Calculated properties

r2SCAN predicts that MnCu5Al6 (Immm) has a shear modulus of elasticity of 62.0 GPa, a Young's modulus (Y) of 160 GPa, a transverse contraction ratio of 0.29, a ρ of 5.72 g/cm3, a bulk modulus −V(∂P/∂V) of 129 GPa and an A_U of 2.9. r2SCAN predicts that ScTiCu (P4/nmm) has a shear modulus of elasticity of 41.6 GPa, a Young's modulus (Y) of 109 GPa, a transverse contraction ratio of 0.31, a ρ of 4.99 g/cm3, a bulk modulus −V(∂P/∂V) of 96.6 GPa and an A_U of 0.17. r2SCAN gives Tm2Sc3S6 (C2/m) a shear modulus of elasticity of 58 GPa and a Young's modulus (Y) of 141 GPa. r2SCAN predicts that MoPo2O7 (P2_1/c) has a shear modulus of elasticity of 32 GPa and a Young's modulus (Y) of 75 GPa. r2SCAN predicts that CaAu2Sn (Fm-3m) has a shear modulus of elasticity of 15.1 GPa, a Young's modulus (Y) of 42.4 GPa, a transverse contraction ratio of 0.40, a ρ of 10.6 g/cm3, a bulk modulus −V(∂P/∂V) of 73.1 GPa and an A_U of 1.4. r2SCAN predicts that MgNi3P2 (C2/m) has a shear modulus of elasticity of 65 GPa and a Young's modulus (Y) of 171 GPa. r2SCAN predicts that Ca2ScRuO6 (P2_1/c) has a shear modulus of elasticity of 91 GPa and a Young's modulus (Y) of 231 GPa. r2SCAN+rVV10 gives LuOBr (P4/nmm) a shear modulus of elasticity of 29.7 GPa, a Young's modulus (Y) of 72.4 GPa, a transverse contraction ratio of 0.22, a ρ of 7.74 g/cm3, a bulk modulus −V(∂P/∂V) of 29.8 GPa and an A_U of 3.8.